Computed values

Task: estimate the DFT (r2SCAN) result for La₇GdO₁₂ (lanthanum gadolinium oxide) (I2₁2₁2₁) (at 600 K).
Answer: lattice thermal conductivity 3.1 W/(m K), isotopically pure lattice thermal conductivity 3.1 W/(m K), lattice thermal conductivity in 100 nm grains 2.3 W/(m K), lattice thermal diffusivity 1.4 mm²/s, isochoric heat capacity 2.21 MJ/(m³ K) and heat capacity weighted anharmonic linewidth percent of frequency 5.2

Task: estimate the DFT (r2SCAN) result for YMg2Au3 (P-3m1).
Answer: mean Bader basin volume (Y) 14.9 Å³, mean Bader basin volume (Mg) 6.1 Å³ and mean Bader basin volume (Au) 30.4 Å³

Q: What does r2SCAN+rVV10 give for the (101̄1) face of Pr₃TiSb₅ (praseodymium titanium antimonide) (P6₃/mcm) (terminated by a half layer of TiSb₂, with Pr beneath)?
A: The outer atoms move out from slab middle (Sb) is 0.09 Å and the outer atoms move out from slab middle (Ti) is -0.32 Å.

Task: estimate the r2SCAN+rVV10 result for Be(0001) in contact with LaOCl(001) (remark: this method failed a lab check: a work of adhesion's change between two substrates).
Answer: work of separation 0.230 J/m², work of adhesion (at most twice the metal's surface energy) 0.230 J/m² and contact angle 152 degrees